Calculated properties

CaCu4Sn2 (space group I4/mcm) | r²SCAN | convex hull distance ΔE_hull: 24 meV per atom | E_coh per atom: 3.67 eV per atom | electronic density of states at the Fermi level N(EF): 0.28 per eV per atom | bare electronic specific heat coefficient γ: 4.62 mJ/(mol K²) | volumetric mass density: 7.08 g cm⁻³ | ΔHf (incl. SOC): -0.217 eV per atom
Ti5Zn6In (space group Immm) | r²SCAN | convex hull distance ΔE_hull: 77 meV per atom | E_coh per atom: 3.09 eV per atom | electronic density of states at the Fermi level N(EF): 0.40 per eV per atom | bare electronic specific heat coefficient γ: 11.4 mJ/(mol K²) | volumetric mass density: 6.52 g cm⁻³
Mg3Pd4Au (space group Pmmm) | r²SCAN | convex hull distance ΔE_hull: 2 meV per atom | E_coh per atom: 3.76 eV per atom | electronic density of states at the Fermi level N(EF): 0.21 per eV per atom | bare electronic specific heat coefficient γ: 4.00 mJ/(mol K²) | volumetric mass density: 9.15 g cm⁻³ | ΔHf (incl. SOC): -0.638 eV per atom
Ce3Pb3Sn4 (space group Cmmm) | r²SCAN | convex hull distance ΔE_hull: 5 meV per atom | E_coh per atom: 3.94 eV per atom | electronic density of states at the Fermi level N(EF): 0.56 per eV per atom | bare electronic specific heat coefficient γ: 13.2 mJ/(mol K²) | volumetric mass density: 8.77 g cm⁻³
amorphous Cu0.63N0.16Ti0.14Ni0.07 | r²SCAN (remark: a learned potential made the glass; the alloy has partly unmixed; some cells are partly ordered) | density of states N(EF): 0.36 per eV per atom | bare Sommerfeld coefficient: 1.03 ×10⁻⁴ k_B/K per atom
RbLaF4 (space group Pnma) | r²SCAN | Cv(50 K): 34.2 J/(mol K) | Cv(100 K): 80.4 J/(mol K) | Cv(200 K): 123.0 J/(mol K) | Cv(298 K): 136.2 J/(mol K) | Cv(600 K): 146.4 J/(mol K) | Cv(1000 K): 148.2 J/(mol K)
FeCo7 (space group Fm-3m) | r²SCAN, quasi-harmonic to first order, at constant pressure, with the electrons' part, if any | heat capacity at constant pressure at 300 K (r2SCAN): 188.8 J/(mol K)
AuSn with Pd substituted for 5 of the 10 Au atoms and Al for 2 of the 10 Sn atoms | r²SCAN | relative volume of formation: -0.908 % | formation enthalpy ΔHf: -0.406 eV/atom | decomposition energy (compound minus competing phases): 0.049 eV/atom
Ag2Au3In (space group Cmmm) | r²SCAN | convex hull distance ΔE_hull: 39 meV per atom | E_coh per atom: 3.17 eV per atom | electronic density of states at the Fermi level N(EF): 0.30 per eV per atom | bare electronic specific heat coefficient γ: 4.20 mJ/(mol K²) | volumetric mass density: 14.08 g cm⁻³ | ΔHf (incl. SOC): -0.102 eV per atom
Y6PdSe3S2 (space group C2/m) | r²SCAN | convex hull distance ΔE_hull: 17 meV per atom | E_coh per atom: 5.44 eV per atom | electronic density of states at the Fermi level N(EF): 0.41 per eV per atom | bare electronic specific heat coefficient γ: 11.6 mJ/(mol K²) | volumetric mass density: 5.61 g cm⁻³
alpha-OsP4 (space group P2_1/c) | r²SCAN | S_vib(50 K): 3.5 J/(mol K) | S_vib(100 K): 19.0 J/(mol K) | S_vib(200 K): 59.0 J/(mol K) | S_vib(298 K): 95.0 J/(mol K) | S_vib(600 K): 172.5 J/(mol K) | S_vib(1000 K): 233.5 J/(mol K)
Cu2Ag6Zn3Si2 (space group Pmma) | a learned potential, quasi-harmonic to first order, at constant pressure, on a structure that the potential relaxed and DFT didn't | Cp at 300 K (MLIP): 318 J/(mol K)